Calculated properties

r²SCAN gives MgRu2Sb2 (space group I4/mmm) a L* (CIELAB colour) of 73, a color coordinate a* of 2, a CIELAB b* of 10 and a C*ab of 10.

r²SCAN gives CaAu2Zn5 (space group Immm) a L* (CIELAB colour) of 89, a color coordinate a* of -1, a CIELAB b* of 0.00 and a C*ab of 1.

r²SCAN gives Sc2Ni3Si2 (space group Pbam) a L* (CIELAB colour) of 78, a color coordinate a* of 1, a CIELAB b* of 5 and a C*ab of 5.

r²SCAN gives Ca3Pt3CuAs4 (space group Pmmm) a L* (CIELAB colour) of 70, a color coordinate a* of -2, a CIELAB b* of -1 and a C*ab of 2.

r²SCAN gives YIrSn2 (space group Cmcm) a L* (CIELAB colour) of 76, a color coordinate a* of 3, a CIELAB b* of 4 and a C*ab of 5.

r²SCAN predicts that Hf2Co3Ga (space group P63/mmc) has a L* (CIELAB colour) of 80, a color coordinate a* of -1, a CIELAB b* of -3 and a C*ab of 3.

r²SCAN gives YbMn2As2 (space group P-3m1) a L* (CIELAB colour) of 67, a color coordinate a* of -2, a CIELAB b* of 0.00 and a C*ab of 2.

r²SCAN predicts that Nb2NiCu (space group P4/mmm) has a L* (CIELAB colour) of 78, a color coordinate a* of 6, a CIELAB b* of 4 and a C*ab of 7.

r²SCAN predicts that Ca2Pt2Si (space group Fdd2) has a L* (CIELAB colour) of 77, a color coordinate a* of 1, a CIELAB b* of 5 and a C*ab of 5.

r²SCAN predicts that MnNiIr6 (space group P4/mmm) has a L* (CIELAB colour) of 88, a color coordinate a* of 0.00, a CIELAB b* of -2 and a C*ab of 2.

r²SCAN predicts that Sr2PdPt (space group P21/m) has a L* (CIELAB colour) of 70, a color coordinate a* of 4, a CIELAB b* of -2 and a C*ab of 5.

r²SCAN gives Pd5Cu6Zn (space group Immm) a L* (CIELAB colour) of 82, a color coordinate a* of 1, a CIELAB b* of 5 and a C*ab of 5.